| Formula | Space group | Method | Computed band gap [eV] |
|---|---|---|---|
| As4Cd2GeSn | I-42m, no. 121 | hybrid DFT (HSE06) | 0.0 |
| AgCu2GaO4 | I-42m | DFT (PBEsol) | 0.0 |